formula & symmetry & case & functional & remark & result & measured \\
\hline
Ni2Sb3 (nickel antimonide) & R-3c, rhombohedral & - & DFT-r2SCAN & metallic, and in good metals electrons carry most of the heat & bulk over shear modulus 2.48; longitudinal sound speed 4.35 km/s; transverse sound speed 2.23 km/s; mean sound speed 2.49 km/s; Debye temperature 275 K; minimum lattice thermal conductivity 0.67 W/(m K) & - \\
InPS4 & I-4, tetragonal & p-type conduction & r²SCAN + SOC & - & Seebeck coefficient at 900 K (doping 1e+18 per cm³) 755 μV/K; Seebeck coefficient at 900 K (doping 1e+19 per cm³) 557 μV/K; Seebeck coefficient at 900 K (doping 1e+20 per cm³) 362 μV/K; Seebeck coefficient at 900 K (doping 1e+21 per cm³) 186 μV/K & - \\
Sr2La2CoFeO8 & Pm & - & DFT-HSE06 & - & calculated least direct gap 1.74 eV & - \\
BaCa3ZnTe5 (barium calcium zinc telluride) & Cm, monoclinic & - & DFT-PBEsol & without LO-TO splitting & highest zone-center phonon 207 cm⁻¹ & - \\
δ-tungsten monocarbide & - & - & TPSS & - & calculated band gap 0.00 eV & band gap = 0 eV (a metal, no gap) \\
brownmillerite Sr2In2O5 & Ima2 & -1.6% uniaxial strain along [100] & DSH & - & calculated band gap 3.65 eV & - \\
RbKOsCl6 (rubidium potassium osmium chloride) & P312, trigonal & - & r²SCAN+rVV10 shifted to the HSE06 gap & - & refractive index at 589 nm (across c) 1.81; refractive index at 589 nm (along c) 1.84 & - \\
intermetallic Mg2ZnIn(100) slab & P4/mmm, tetragonal & terminated by a half-occupied layer of ZnIn, with 2 Mg beneath & DFT-r2SCAN & - & work function 4.00 eV & - \\
ScZn2Si (scandium zinc silicide) & P4/mmm, tetragonal & - & DFT-r2SCAN & - & permittivity at 633 nm (ε1) 8.8; permittivity at 633 nm (ε2) 30 & - \\
La4NiPd3 & Pmm2 & - & DFT-r2SCAN & - & formation energy -0.69 eV per atom & - \\
ordered Mg0.6Hg0.4Se & I-4m2, tetragonal & - & DFT-r2SCAN & - & largest coupling of a longitudinal thickness vibration 1.0 %; largest longitudinal piezoelectric strain coefficient 6.1 pC/N; largest longitudinal piezoelectric stress coefficient 0.29 C/m²; largest transverse coefficient e31,f of a clamped film 0.27 C/m²; largest longitudinal piezoelectric voltage coefficient 57.6 mV m/N; largest harvesting figure e31,f²/ε 0.8 GPa & - \\
Ca2CoIrN2 & Pmmm & - & DFT-r2SCAN & - & highest NQR line (Co) 2.85 MHz & - \\
intermetallic Nb2Co2Ga & P4/mbm, tetragonal & - & DFT-r2SCAN & - & density 8.756 g/cm³; mean distance to the nearest neighbour 2.484 Å; lattice constant a 6.777 Å; lattice constant c 3.083 Å; mean distance from Ga to its 14 nearest neighbours 2.882 Å & - \\
CuAl0.875Ga0.125Te2 & I-42d & random alloy & DFT-HSE06 & - & calculated band gap with spin-orbit coupling 1.79 eV & - \\
intermetallic Ni3In2Sn & P6/mmm, hexagonal & - & PBEsol + SOC & - & superconducting temperature at other mu star (0.10) 0.00 K; superconducting temperature at other mu star (0.16) 0.00 K & - \\
amorphous Zr0.58Ta0.3Si0.12O2.15 & - & - & r²SCAN+rVV10 & a learned potential made the glass & density 6.07 g/cm³ & - \\